Within optB86b-vdW, monoclinic NiSn in C2/m is found to have a cell volume (Z = 8) of 264.7 Å³ and a volume per atom of 16.54 Å³. Within PET-OMAD-S (machine-learned potential), MgAl2S2Se2 in I41md is found to have a cell volume of 568.1 Å³ and a number of atoms in the cell of 28. orthorhombic SrYCuSe3 in Pnma was studied in r2SCAN, where its cell volume equals 589.4 Å³ and its number of atoms in the cell equals 24. triclinic RbGe2SbCl8 in P-1 was studied in r2SCAN+rVV10, where its cell volume equals 341.5 Å³, its number of formula units Z equals 1 and its volume per atom equals 28.46 Å³. Within PET-OMat-S+D3(BJ) (machine-learned potential), trigonal MgZn2O3 in P3m1 is found to have a cell volume of 144.7 Å³ and a number of formula units Z of 2. orthorhombic BP in Fmm2 was studied in vdW-DF-cx, where its cell volume equals 130.6 Å³, its number of formula units Z equals 4 and its volume per atom equals 16.33 Å³. tetragonal PtNiCu2 in P4mm was studied in HSE06 (remark: doubtful), where its cell volume (4 atoms) equals 51.18 Å³ and its volume per atom equals 12.79 Å³. Within PBE, hexagonal Sc3Pt3AlSi2 in P-62m is found to have a cell volume (9 atoms) of 150.5 Å³. Within r2SCAN, tetragonal LiMn2AsS in P4mm is found to have a cell volume of 100.0 Å³ and a number of formula units Z of 1. orthorhombic SrAg2 in Imma was studied in r2SCAN, where its cell volume equals 306.2 Å³ and its number of formula units Z equals 4. Within LDA, cubic ZnInGe in F-43m is found to have a cell volume (Z = 4) of 256.0 Å³. rhombohedral Na2(NO3)I in R32 was studied in r2SCAN, where its cell volume (hexagonal axes, Z = 3) equals 405.7 Å³. GdAsO3 in Cm was studied in r2SCAN, where its cell volume equals 455.4 Å³ and its number of atoms in the cell equals 30. Within rVV10, triclinic C9H6AuClN3PS3 in P-1 is found to have a cell volume of 667.9 Å³ and a number of formula units Z of 2. Within PET-OMAD-S (machine-learned potential), rhombohedral Ca2NCl in R-3m is found to have a cell volume (hexagonal axes, 12 atoms) of 221.0 Å³. monoclinic Ta2Nb5W5 in C2/m was studied in r2SCAN, where its cell volume equals 408.0 Å³, its number of atoms in the cell equals 24 and its volume per atom equals 17.00 Å³. Within r2SCAN+rVV10, In2SbBi in P4mm is found to have a cell volume (Z = 1) of 119.0 Å³. Within optB86b-vdW, rhombohedral Pb4As3 in R-3m is found to have a cell volume (hexagonal axes) of 598.7 Å³, a number of formula units Z of 3 and a volume per atom of 28.51 Å³. Within r2SCAN, Zr2CB in Pmma is found to have a cell volume (Z = 2) of 111.0 Å³. NbWMo2 in Fm-3m was studied in PBE, where its cell volume (16 atoms) equals 261.0 Å³. tetragonal BaNd2PtO5 in P4/mbm was studied in PBE, where its cell volume equals 278.5 Å³ and its number of formula units Z equals 2. TaRh2Zn in I4/mmm was studied in r2SCAN, where its cell volume equals 116.7 Å³ and its number of atoms in the cell equals 8. InSnSb in I4mm was studied in PET-OMat-S (machine-learned potential), where its cell volume equals 171.3 Å³ and its number of atoms in the cell equals 6. Within PBE, marcasite-type RuAs2 in Pnnm is found to have a cell volume (6 atoms) of 104.2 Å³ and a volume per atom of 17.37 Å³.